Computed values

BC8 Si (external pressure of 2 GPa) was studied in GGA-PBEsol (remark: doubtful: two programs disagree under PBEsol), where its mean linear thermal expansion coefficient at 300 K equals -2.337 10⁻⁶/K. Measurements on Si (fcc, Fd-3m) at ambient pressure find a linear thermal expansion coefficient of 2.5 10⁻⁶/K (293 K).

Within r²SCAN+rVV10, a random solid solution of Cd0.625Pd0.375Se (space group P6_3mc) (remark: The cell didn't keep the structure that is given, since its atoms moved up to 1.2 Å from their sites, the atoms of one kind of site moved 0.47 Å together and it was strained by 12%, so its values are those of a distorted form) is found to have a mean lengths of the given structures bonds (Cd–Se) of 2.67 Å and a mean lengths of the given structures bonds (Pd–Se) of 2.50 Å.